First-principles data

## RhAgSr2O5 in Cmcm, orthorhombic
r2SCAN results
average volume per atom: 13.1 Å^3/atom

## OsTi3B4 in Pmmm, orthorhombic
Eliashberg theory (on r²SCAN's linear response, with PBEsol's spin-orbit correction) results
linear specific heat coefficient γel (r2SCAN, incl. any SOC correction): 4.09 mJ/(mol K²)
r2SCAN superconducting critical temperature from the anisotropic Eliashberg equations with any spin–orbit coupling (SOC) correction applied: 0.0 K
EPC constant λ: 0.19
isotropic Eliashberg Tc: 0.0 K
λ⟨ω²⟩ (r2SCAN, with any SOC correction): 520 meV²
ω_log (r2SCAN, with any SOC correction): 41.4 meV

## NbN0.5S0.5 in P-6m2, hexagonal, randomly substituted solid solution
r2SCAN results
mixing enthalpy ΔH_mix: 211.1 meV atom⁻¹
regular-solution interaction parameter: 1.688 eV per shared site
density: 7.24 g cm⁻³
volume in excess of the Vegard's law prediction: 1.5 %

## Ba6Co25S27 in P-1
HSE06 results
calculated bandgap energy: 0.95 eV